Calculated properties

CuEuLaO₄ (space group I4mm)
functional: r2SCAN shifted to the HSE06 gap
static refractive index n(0): 2.28
optical permittivity ε_opt: 5.22
real part of the complex refractive index at 589 nm: 2.44
birefringence Δn at long wavelengths: 0.376
birefringence Δn at 589 nm: 0.520
direct absorption edge (α = 1 μm⁻¹): 2.79 eV

Cd₂Cl₇CsLi₂ (space group I4/mmm)
functional: r2SCAN+rVV10 shifted to the HSE06 gap
static refractive index n(0): 1.79
optical permittivity ε_opt: 3.21
real part of the complex refractive index at 589 nm: 1.82
birefringence Δn at long wavelengths: 0.001
birefringence Δn at 589 nm: 0.002
Abbe no.: 35

SrEuH2Br2 (space group P4mm)
functional: r2SCAN shifted to the HSE06 gap
static refractive index n(0): 1.92
optical permittivity ε_opt: 3.67
real part of the complex refractive index at 589 nm: 1.97
birefringence Δn at long wavelengths: 0.018
birefringence Δn at 589 nm: 0.022
Abbe no.: 18

N₃NaTi₂ (space group Cmcm)
functional: r2SCAN shifted to the HSE06 gap
static refractive index n(0): 3.13
optical permittivity ε_opt: 9.80
real part of the complex refractive index at 589 nm: 2.90
birefringence Δn at long wavelengths: 0.633
birefringence Δn at 589 nm: 0.879
direct absorption edge (α = 1 μm⁻¹): 0.82 eV